Na3PdIn2O6 (C2/m) | r²SCAN | cell volume: 289.0 Å³ | number of formula units Z: 2 | volume per atom: 12.04 Å³
ZrTi2Pd4P4 (Pm) | r²SCAN | cell volume V (Z = 1): 173.9 Å³
PdGeO$_{4}$ (Cmmm, #65) | r²SCAN | cell volume V: 119.6 Å³ | number of formula units Z: 2
Ni$_{7}$CoSi$_{4}$ (P$\bar{3}$m1, #164) | MACE-MPA-0 (machine-learned potential) | unit cell volume: 130.8 Å³ | number of formula units Z: 1